Computed values

1. Cd3HgS2Te2 (P3m1): HSEsol unit-cell volume 233.6 Å³, number of formula units Z 1
2. Pb3Sc5 (P63/mcm): LAK conventional cell volume (16 atoms) 403.0 Å³
3. La2NiCdSb4 (P-4m2): PBEsol volume of the conventional unit cell 199.6 Å³, number of atoms in the cell 8, volume per atom 24.95 Å³
4. LiNaNb2O6 (R3): LDA cell volume (hexagonal axes, 30 atoms) 328.7 Å³
5. IrLa2Ni2 (Immm): r2SCAN unit-cell volume 196.9 Å³, number of formula units Z 2
6. Cd2KLaS2Te2 (R-3m): r2SCAN+rVV10 cell volume V (hexagonal axes, Z = 3) 769.2 Å³
7. Cu3AgPO2 (P1): r2SCAN+rVV10 unit cell volume 987.1 Å³, number of formula units Z 11, volume per atom 12.82 Å³
8. CaMnO4Sn (Pnma): r2SCAN+U unit-cell volume (28 atoms) 353.1 Å³